{"formula": "Nb2RuPt6", "sg": "C2/m", "xc": "r2SCAN", "formation energy [eV per atom]": -0.57}
{"formula": "Mg2PdAl", "sg": "P63/mmc", "xc": "HSE06", "formation energy [eV per atom]": -0.58}
{"formula": "Mg2SiGeAs4", "sg": "I-4", "xc": "PET-OMAD-S (machine-learned potential)", "formation energy [eV per atom]": -0.26}
{"formula": "Rb3Co(NO3)Cl4", "sg": "Pnma", "xc": "r²SCAN+U", "formation energy [eV per atom]": -1.52}
{"formula": "chromium germanium carbide MAX phase", "sg": "P63/mmc", "xc": "r²SCAN0", "formation energy [eV per atom]": 0.08}
{"formula": "MoPdSi", "sg": "Pnma", "xc": "LDA", "remark": "doubtful: it includes the strain energy of another functional's geometry", "formation energy [eV per atom]": -0.44}
{"formula": "Ba3Ag2", "sg": "I4/mmm", "xc": "r²SCAN+rVV10", "formation energy [eV per atom]": -0.18}
{"formula": "Ge2Se3", "sg": "R-3", "xc": "mBEEF", "remark": "doubtful: it includes the strain energy of another functional's geometry", "formation energy [eV per atom]": 0.03}
{"formula": "TiTcPtAl", "sg": "F-43m", "xc": "HSE06", "formation energy [eV per atom]": -1.10}
{"formula": "MgCu2SiS2Se2", "sg": "Fmm2", "xc": "HSE06", "formation energy [eV per atom]": -0.77}
{"formula": "MgV4O10·4H2O", "sg": "P-1", "xc": "r²SCAN+U", "formation energy [eV per atom]": -1.89}
{"formula": "ZrVP", "sg": "Pnma", "xc": "r2SCAN", "formation energy [eV per atom]": -1.22}
{"formula": "PbEuTe2", "sg": "P4/mmm", "xc": "r²SCAN+rVV10", "formation energy [eV per atom]": -1.23}
{"formula": "Ca2LaYAl4Si4", "sg": "C2/m", "xc": "MACE-MPA-0 (machine-learned potential)", "formation energy [eV per atom]": -0.49}
{"formula": "Ga2Se2S", "sg": "I41md", "xc": "r²SCAN+rVV10", "formation energy [eV per atom]": -0.68}
{"formula": "Ta4W18SbP", "sg": "P4mm", "xc": "PBEsol", "formation energy [eV per atom]": -0.07}
{"formula": "SrAgSi3", "sg": "I4mm", "xc": "r2SCAN", "formation energy [eV per atom]": -0.19}
{"formula": "NaPt2Se3", "sg": "R-3m", "xc": "r2SCAN", "formation energy [eV per atom]": -0.67}
{"formula": "CdZn3Te3S", "sg": "Amm2", "xc": "PET-MAD-S 1.6 (machine-learned potential)", "formation energy [eV per atom]": -0.66}
{"formula": "BaAg3Se3", "sg": "P63/m", "xc": "r²SCAN+rVV10", "formation energy [eV per atom]": -0.66}
{"formula": "Tl2ZrS3", "sg": "P21/m", "xc": "r²SCAN+rVV10", "formation energy [eV per atom]": -1.18}
{"formula": "LaGaSn", "sg": "Cc", "xc": "r2SCAN", "formation energy [eV per atom]": -0.78}
{"formula": "InBiSe2", "sg": "R3m", "xc": "HSE06", "remark": "doubtful: it includes the strain energy of another functional's geometry", "formation energy [eV per atom]": -0.37}
{"formula": "Co2Sb3Te", "sg": "Pm", "xc": "r2SCAN", "formation energy [eV per atom]": -0.13}
{"formula": "Cs2SiOSe2", "sg": "C2/m", "xc": "r²SCAN+rVV10", "formation energy [eV per atom]": -1.68}
{"formula": "Ra2ZnPuO6", "sg": "Fm-3m", "xc": "r2SCAN", "formation energy [eV per atom]": -2.68}
{"formula": "CaIn2Cl6", "sg": "C2/c", "xc": "r²SCAN+rVV10", "formation energy [eV per atom]": -1.75}
{"formula": "Al3P2As", "sg": "P-4m2", "xc": "PBEsol", "formation energy [eV per atom]": -0.52}
{"formula": "Si3BP5", "sg": "P21", "xc": "r²SCAN+rVV10", "formation energy [eV per atom]": -0.14}
{"formula": "AgSbS2", "sg": "Pnma", "expt.": "AgSbS2 (phase not stated): formation enthalpy -103 kJ/mol (298 K, EMF)", "xc": "r²SCAN+rVV10", "formation energy [eV per atom]": -0.16}
{"formula": "AgCdGaTe3", "sg": "C2221", "xc": "r²SCAN+rVV10", "formation energy [eV per atom]": -0.36}
{"formula": "SrPtAs2", "sg": "Cmcm", "xc": "AM05", "remark": "doubtful: it includes the strain energy of another functional's geometry", "formation energy [eV per atom]": -0.82}